InSbSe3 [No. 62] | r²SCAN+rVV10 | isochoric heat capacity (50 K): 54.5 J/(mol K) | isochoric heat capacity (100 K): 94.5 J/(mol K) | isochoric heat capacity (200 K): 115.5 J/(mol K) | isochoric heat capacity (298 K): 120.5 J/(mol K) | isochoric heat capacity (600 K): 123.5 J/(mol K) | isochoric heat capacity (1000 K): 124.5 J/(mol K)
NpNa3Ge2Se6 [No. 12] | r²SCAN+rVV10 | energy above hull: 79 meV/atom | cohesive energy: 3.72 eV/atom | states at Fermi level: 0.29 per eV per atom | unenhanced Sommerfeld coefficient: 8.3 mJ/(mol K²) | density: 5.33 g/cm³ | formation energy with spin-orbit coupling: -0.999 eV/atom
SnNiRhLaSb [No. 129] | PBEsol+DMFT | electronic heat capacity coefficient γ: 6.735 mJ/(mol K²)
RhV2S4Se2 [No. 156] | PBEsol+DMFT | electronic heat capacity coefficient γ: 28.359 mJ/(mol K²)
LaMgPd4Sb2 [R-3m] | r²SCAN | energy above hull: 80 meV/atom | cohesive energy: 4.17 eV/atom | states at Fermi level: 0.38 per eV per atom | unenhanced Sommerfeld coefficient: 7.12 mJ/(mol K²) | density: 8.75 g/cm³ | formation energy with spin-orbit coupling: -0.770 eV/atom
Sr2AlNbO6 [Fm-3m] | r²SCAN | vibrational entropy (50 K): 11 J/(mol K) | vibrational entropy (100 K): 48 J/(mol K) | vibrational entropy (200 K): 130 J/(mol K) | vibrational entropy (298 K): 199 J/(mol K) | vibrational entropy (600 K): 349 J/(mol K) | vibrational entropy (1000 K): 471 J/(mol K)
Fe4Nb5Si4 [No. 87] | r²SCAN | energy above hull: 16 meV/atom | cohesive energy: 5.88 eV/atom | states at Fermi level: 0.44 per eV per atom | unenhanced Sommerfeld coefficient: 13.5 mJ/(mol K²) | density: 7.10 g/cm³
Ni3TeO8 [No. 3] | r²SCAN+U | isochoric heat capacity (50 K): 17 J/(mol K) | isochoric heat capacity (100 K): 70 J/(mol K) | isochoric heat capacity (200 K): 166 J/(mol K) | isochoric heat capacity (298 K): 220 J/(mol K) | isochoric heat capacity (600 K): 275 J/(mol K) | isochoric heat capacity (1000 K): 290 J/(mol K)
RhWTi2 [No. 123] | r²SCAN | energy above hull: 52 meV/atom | cohesive energy: 6.17 eV/atom | states at Fermi level: 0.55 per eV per atom | unenhanced Sommerfeld coefficient: 5.20 mJ/(mol K²) | density: 10.41 g/cm³ | formation energy with spin-orbit coupling: -0.467 eV/atom
Al2Pd3 [No. 139] | r²SCAN | energy above hull: 18 meV/atom | cohesive energy: 4.75 eV/atom | states at Fermi level: 0.30 per eV per atom | unenhanced Sommerfeld coefficient: 3.50 mJ/(mol K²) | density: 8.67 g/cm³
MnTi4 [No. 167], double counting: fixed, bands: r2scan, kelvin: 600 | r²SCAN+DMFT at 600 K with a fixed double counting | magnetic ions' share of the states at the poorer edge of the gap by DMFT, taken as 0 if there is no gap or a wide band sets it: 0.00 % | electronic heat capacity coefficient by DMFT: 33.5 mJ/(mol K²)
NbLiCs2S4 [No. 2] | r²SCAN+rVV10 | vibrational entropy (50 K): 58.4 J/(mol K) | vibrational entropy (100 K): 129.6 J/(mol K) | vibrational entropy (200 K): 230.4 J/(mol K) | vibrational entropy (298 K): 300.0 J/(mol K) | vibrational entropy (600 K): 432.0 J/(mol K) | vibrational entropy (1000 K): 532.0 J/(mol K)
Pt3Sr4Si [No. 25] | r²SCAN | energy above hull: 92 meV/atom | cohesive energy: 4.43 eV/atom | states at Fermi level: 0.39 per eV per atom | unenhanced Sommerfeld coefficient: 7.28 mJ/(mol K²) | density: 7.26 g/cm³ | formation energy with spin-orbit coupling: -0.787 eV/atom
Co2ZrP2 [No. 164] | PBEsol+DMFT | electronic heat capacity coefficient γ: 13.970 mJ/(mol K²)
AlGa2Pd4Ca [No. 166] | r²SCAN | energy above hull: 102 meV/atom | cohesive energy: 4.21 eV/atom | states at Fermi level: 0.39 per eV per atom | unenhanced Sommerfeld coefficient: 7.36 mJ/(mol K²) | density: 7.76 g/cm³
Al2ZnIr2CoZr3 [No. 38] | r²SCAN | energy above hull: 63 meV/atom | cohesive energy: 5.72 eV/atom | states at Fermi level: 0.57 per eV per atom | unenhanced Sommerfeld coefficient: 12.15 mJ/(mol K²) | density: 9.26 g/cm³ | formation energy with spin-orbit coupling: -0.748 eV/atom
BiNiRhSrSb [No. 129], under +4.5% shear between [100] and [001] | PBEsol+DMFT | electronic heat capacity coefficient γ: 8.765 mJ/(mol K²)
In2S3 [P61] | r²SCAN+rVV10 | vibrational entropy (50 K): 25.0 J/(mol K) | vibrational entropy (100 K): 61.0 J/(mol K) | vibrational entropy (200 K): 121.5 J/(mol K) | vibrational entropy (298 K): 165.0 J/(mol K) | vibrational entropy (600 K): 248.0 J/(mol K) | vibrational entropy (1000 K): 311.0 J/(mol K) [measured: In2S3 (I41/amd): standard entropy 163.6 J/(mol K) (298.15 K)]
Mn6ZrGe5Sb [No. 187] | r²SCAN | energy above hull: 66 meV/atom | cohesive energy: 3.85 eV/atom | states at Fermi level: 0.35 per eV per atom | unenhanced Sommerfeld coefficient: 10.5 mJ/(mol K²) | density: 7.82 g/cm³ | formation energy with spin-orbit coupling: -0.233 eV/atom
LaHfTaIr2 [I-4m2] | r²SCAN | energy above hull: 9 meV/atom | cohesive energy: 7.30 eV/atom | states at Fermi level: 0.56 per eV per atom | unenhanced Sommerfeld coefficient: 6.65 mJ/(mol K²) | density: 13.48 g/cm³ | formation energy with spin-orbit coupling: -0.813 eV/atom
digallium pentatelluride (Ga2Te5) [No. 12] | r²SCAN+rVV10 | isochoric heat capacity (50 K): 86.8 J/(mol K) | isochoric heat capacity (100 K): 136.5 J/(mol K) | isochoric heat capacity (200 K): 163.1 J/(mol K) | isochoric heat capacity (298 K): 169.4 J/(mol K) | isochoric heat capacity (600 K): 172.9 J/(mol K) | isochoric heat capacity (1000 K): 174.3 J/(mol K)
BaSrMgAs2 [Cmc21] | r²SCAN+rVV10 | vibrational entropy (50 K): 26.0 J/(mol K) | vibrational entropy (100 K): 74.5 J/(mol K) | vibrational entropy (200 K): 146.5 J/(mol K) | vibrational entropy (298 K): 193.0 J/(mol K) | vibrational entropy (600 K): 278.5 J/(mol K) | vibrational entropy (1000 K): 341.5 J/(mol K)
barium monotelluride (BaTe) [No. 194] | PET-OMAD-S (machine-learned potential) | lowest optical phonon at the zone centre (negative if imaginary): 64.79 cm⁻¹ | mean linear thermal expansion coefficient at 300 K: 19.04 10⁻⁶/K | thermal expansion coefficient across the c axis at 300 K: 21.17 10⁻⁶/K | thermal expansion coefficient along the c axis at 300 K: 14.78 10⁻⁶/K | mean Grüneisen parameter at 300 K: 1.630 | heat capacity at constant pressure at 300 K: 50.62 J/(mol K)
Cs3AgSn2Cl9 [P-3m1] | r²SCAN+rVV10 | energy above hull: 54 meV/atom | cohesive energy: 3.27 eV/atom | states at Fermi level: 0.24 per eV per atom | unenhanced Sommerfeld coefficient: 8.5 mJ/(mol K²) | density: 3.86 g/cm³ | formation energy with spin-orbit coupling: -1.646 eV/atom
AsTe [No. 2] | r²SCAN+rVV10 | vibrational entropy (50 K): 21.0 J/(mol K) | vibrational entropy (100 K): 42.6 J/(mol K) | vibrational entropy (200 K): 72.0 J/(mol K) | vibrational entropy (298 K): 90.8 J/(mol K) | vibrational entropy (600 K): 125.0 J/(mol K) | vibrational entropy (1000 K): 150.2 J/(mol K)
InTi5Sb2 [No. 140] | r²SCAN | energy above hull: 0.0 meV/atom | cohesive energy: 4.35 eV/atom | states at Fermi level: 0.69 per eV per atom | unenhanced Sommerfeld coefficient: 12.96 mJ/(mol K²) | density: 6.66 g/cm³ | formation energy with spin-orbit coupling: -0.483 eV/atom
cubic Laves phase Cr2Ta | r²SCAN | lowest optical phonon at the zone centre (negative if imaginary): 155.1 cm⁻¹ | mean linear thermal expansion coefficient at 300 K: 5.494 10⁻⁶/K | mean Grüneisen parameter at 300 K: 1.520 | heat capacity at constant pressure at 300 K: 70.68 J/(mol K) | entropy at 298.15 K: 86.04 J/(mol K) [measured: standard entropy 88.1 J/(mol K) (cubic, 298 K); Cr2Ta (phase not stated): heat capacity 17.34 cal/(mol K) (298 K)]
IrCu3Zn4 [Pmma] | r²SCAN | energy above hull: 42 meV/atom | cohesive energy: 3.23 eV/atom | states at Fermi level: 0.33 per eV per atom | unenhanced Sommerfeld coefficient: 6.24 mJ/(mol K²) | density: 10.42 g/cm³ | formation energy with spin-orbit coupling: -0.141 eV/atom
Ga2ZnLa8 [No. 12] | r²SCAN | energy above hull: 28 meV/atom | cohesive energy: 3.82 eV/atom | states at Fermi level: 0.95 per eV per atom | unenhanced Sommerfeld coefficient: 24.6 mJ/(mol K²) | density: 6.45 g/cm³
SnAu2Ca2 [No. 71] | r²SCAN | energy above hull: 27 meV/atom | cohesive energy: 3.66 eV/atom | states at Fermi level: 0.27 per eV per atom | unenhanced Sommerfeld coefficient: 3.20 mJ/(mol K²) | density: 8.03 g/cm³ | formation energy with spin-orbit coupling: -0.805 eV/atom
MnPrGeO5 [No. 2] | r²SCAN+U | isochoric heat capacity (50 K): 21.6 J/(mol K) | isochoric heat capacity (100 K): 63.2 J/(mol K) | isochoric heat capacity (200 K): 120.0 J/(mol K) | isochoric heat capacity (298 K): 151.2 J/(mol K) | isochoric heat capacity (600 K): 184.0 J/(mol K) | isochoric heat capacity (1000 K): 193.6 J/(mol K)
ScZnGaSn [Pmmm] | r²SCAN | energy above hull: 76 meV/atom | cohesive energy: 3.29 eV/atom | states at Fermi level: 0.42 per eV per atom | unenhanced Sommerfeld coefficient: 3.96 mJ/(mol K²) | density: 6.62 g/cm³ | formation energy with spin-orbit coupling: -0.386 eV/atom